DFT-r2SCAN gives TiSrN2 (space group I-42d) a volume of 15.6 Å³ per atom.

DFT-r2SCAN gives PdTaZr2 (space group P4/mmm) a partial DOS of Zr 4d states at E_F per eV and Zr atom of 0.68, a partial DOS of Ta 5d states at E_F per eV and Ta atom of 1.12 and a partial DOS of Pd 4d states at E_F per eV and Pd atom of 0.18.

DFT-PBEsol predicts that CaMg2PAs (space group P3m1) has a calculated minimum direct band gap of 1.961 eV.

DFT-r2SCAN gives wurtzite-stannite HgCu2GeS4 an rms atomic displacement of copper per Cartesian direction at 0 K of 0.053 Å, an rms atomic displacement of mercury per Cartesian direction at 0 K of 0.044 Å, an rms atomic displacement of germanium per Cartesian direction at 0 K of 0.041 Å and an rms atomic displacement of sulfur per Cartesian direction at 0 K of 0.050 Å.

r2SCAN+rVV10 gives Ag(111) [Fm-3m] grown on RbLaS2(10-14) [R-3m], fit 2 a shortest distance across the interface of 2.66 Å and an interface dipole of 1.64 eV.

r2SCAN+U predicts that IrCr2FeO8 (space group Cmmm) has a principal EFG component V_zz at the Fe site of -4.43 ×10²¹ V/m², a principal EFG component V_zz at the Cr site of -4.16 ×10²¹ V/m², an asymmetry parameter of the electric field gradient at Cr of 0.23, a Cr quadrupolar coupling magnitude of 15.1 MHz and a highest Cr NQR frequency of 7.61 MHz.

M06 predicts that PtNiGeO6 (space group Cm) has a calculated VBM–CBM gap of 3.08 eV.

DFT-r2SCAN gives CsH5I2O6F4 (space group P21/c) a 46 component of the elastic stiffness tensor in Voigt notation of 0.2 GPa.